When a two-dimensional crystal of zirconium disulfide (ZrS2) (both in-plane lattice constants changed by -1%) is calculated with DFT (PBEsol), the strain energy Es is 2.426 meV atom⁻¹ and the mean in-plane stress (σxx + σyy)/2 (negative in compression) is -0.978 N/m.
When antifluorite sodium selenide (No. 225) (+3% (001) biaxial strain) is calculated with PBE+D3(BJ), the strain energy Es is 7.358 meV atom⁻¹ and the average in-plane normal stress (+ tensile, − compressive) is 1.488 GPa.
When PtS (P42/mmc) (-3% biaxial strain in the (001) plane) is calculated with AM05, the strain energy Es is 16.29 meV atom⁻¹ and the average in-plane normal stress (+ tensile, − compressive) is -4.731 GPa.
When D0a NbNi3 (-1% (001) biaxial strain) is calculated with PET-MAD-S 1.6 (machine-learned potential), the strain energy Es is 2.636 meV atom⁻¹ and the average in-plane normal stress (+ tensile, − compressive) is -3.587 GPa.
We ran DFT (PBEsol) on galena (PbS) (Fm-3m) (+2% biaxial strain in the (001) plane) and found that its strain energy Es is 9.331 meV atom⁻¹ and its average in-plane normal stress (+ tensile, − compressive) is 2.816 GPa.
We ran PET-MAD-S 1.6 (machine-learned potential) on gallium arsenide (GaAs) (+1.2% (001) biaxial strain) and found that its strain energy Es is 1.983 meV atom⁻¹ and its average in-plane normal stress (+ tensile, − compressive) is 1.181 GPa.
When ordered ZnS0.5Se0.5 (No. 156) (+2.4% (0001) biaxial strain) is calculated with Stillinger-Weber (force field), the strain energy Es is 9.984 meV atom⁻¹ and the average in-plane normal stress (+ tensile, − compressive) is 3.080 GPa.
We ran PET-OMat-S+D3(BJ) (machine-learned potential) on fluorite CdF2 (Fm-3m) (+0.8% biaxial strain in the (111) plane) and found that its strain energy Es is 0.462 meV atom⁻¹ and its average in-plane normal stress (+ tensile, − compressive) is 0.674 GPa.